According to SevenNet-0 (machine-learned potential), MoIr3 (No. 139) has a cell volume (8 atoms) of 118.3 Å³ and a volume per atom of 14.79 Å³.
According to r2SCAN, Ta6WSi7 (No. 12) has a cell volume (Z = 2) of 446.4 Å³.
According to r2SCAN, ErCoSb (No. 216) has a cell volume of 252.4 Å³, a number of formula units Z of 4 and a volume per atom of 21.03 Å³.
According to PBEsol, Zr5AuSn3 (No. 193) has a cell volume of 381.7 Å³ and a number of atoms in the cell of 18.
According to r²SCAN+U, Ba2YCoO5 (No. 14) has a cell volume (36 atoms) of 597.6 Å³.
According to PBEsol, NaH (sodium hydride) (No. 225) has a cell volume (8 atoms) of 109.8 Å³ and a volume per atom of 13.73 Å³.
According to PBEsol, AgCuIn2S4 (No. 121) has a cell volume of 355.4 Å³, a number of formula units Z of 2 and a volume per atom of 22.21 Å³.
According to MACE-MPA-0 (machine-learned potential), AuTlTe2 (I-4m2) has a cell volume (8 atoms) of 245.5 Å³.
According to SevenNet-l3i5 (machine-learned potential), K3NaAg2Te3 (Amm2) has a cell volume of 556.8 Å³ and a number of atoms in the cell of 18.
According to MS2, CoGe (cobalt monogermanide) (No. 194) has a cell volume (Z = 2) of 52.95 Å³.
At the PET-OMAD-S (machine-learned potential) level, CaZn2Sb2 (No. 164) shows a cell volume (5 atoms) of 123.4 Å³.
At the r2SCAN level, BiSb3 (No. 166) shows a cell volume (hexagonal axes, Z = 6) of 801.1 Å³.
According to MS2, Mg2HfPb (No. 123) has a cell volume of 85.48 Å³ and a number of atoms in the cell of 4.
According to PBEsol, MgCdSTe (No. 160) has a cell volume (hexagonal axes, 12 atoms) of 339.8 Å³ and a volume per atom of 28.32 Å³.
At the MACE-MPA-0 (machine-learned potential) level, IrCo4Rh2 (No. 160) shows a cell volume (hexagonal axes) of 267.2 Å³ and a number of formula units Z of 3.
At the PBEsol+D3 level, CuGaSeTe (No. 24) shows a cell volume (16 atoms) of 385.3 Å³ and a volume per atom of 24.08 Å³.
At the GFN1-xTB (tight binding) level, In3PAs2 (No. 156) shows a cell volume of 165.1 Å³ and a number of atoms in the cell of 6.
According to MACE-MPA-0+D3(BJ) (machine-learned potential), HgMg3S2Te2 (No. 1) has a cell volume of 225.0 Å³ and a number of atoms in the cell of 8.
According to PET-OMat-S (machine-learned potential), Y2CoRh2Ge (C2/m) has a cell volume (Z = 2) of 207.1 Å³.
At the r2SCAN level, La3YPd12 (P4/mmm) shows a cell volume (Z = 1) of 291.0 Å³.
According to r2SCAN, Li5PS (No. 194) has a cell volume (Z = 2) of 211.7 Å³ and a volume per atom of 15.12 Å³.
According to rev-vdW-DF2, zircon-type ZrSiO4 has a cell volume of 265.2 Å³, a number of atoms in the cell of 24 and a volume per atom of 11.05 Å³.
At the PET-OMAD-S (machine-learned potential) level, InAl2NAs2 (No. 119) shows a cell volume (12 atoms) of 229.4 Å³ and a volume per atom of 19.11 Å³.
At the HSE06+D3 level, WMo2Te6 (R3m) shows a cell volume (hexagonal axes) of 633.4 Å³ and a number of atoms in the cell of 27.